DFT results

Cu<sub>2</sub>AgSbTe<sub>4</sub> (space group I-42m, no. 121), ε<sub>biax</sub> = -0.75% in the (110) plane by r2SCAN → lowest optical phonon frequency at Γ (imaginary shown as negative) 36.69 cm⁻¹
Mg3HgS4 (space group Pmn21), holes by r2SCAN + spin-orbit coupling → peak relaxation-time-normalized power factor at 300 K 14 ×10¹⁰ W/(m K² s), peak relaxation-time-normalized power factor at 600 K 31 ×10¹⁰ W/(m K² s), peak relaxation-time-normalized power factor at 900 K 39 ×10¹⁰ W/(m K² s)